Computed values

* orthorhombic BaSrNi2Si2 [Imma, No. 74]: r2SCAN meta-GGA V/N 25.3 Å³ per atom
* tetragonal Sr2Ag [I4/mmm, No. 139]: WC average electron speed at the Fermi level 3.984 10⁵ m/s